IrNi in I4_1/amd
functional: PBEsol+DMFT
computed band gap: 0.00 eV

Cr5B3 in I4/mcm, +1.5% biaxial strain in the (001) plane
functional: HISS
computed band gap: 0.00 eV
lab value: unstrained Cr5B3 (I4/mcm): band gap = 0 eV (metallic, no gap)

Mn5S4Se in Cm
functional: r2SCAN
remark: not the ground state
computed band gap: 0.73 eV

CsRbH2Se2 in P1
functional: PBEsol
computed band gap: 2.52 eV

ZnBeSi2N4 in P2_1
functional: HSE06
computed band gap: 5.89 eV

Ga2Al2N3P in P3m1, +0.8% biaxial strain in the (0001) plane
functional: vdW-DF2
computed band gap: 0.00 eV

cubic HfO2 in Fm-3m
functional: HSE06
computed band gap: 5.41 eV
lab value: HfO2 (monoclinic, P21/c): band gap = 5.7 eV

KBa2AgBr6 in R3
functional: HSE06
computed band gap: 4.54 eV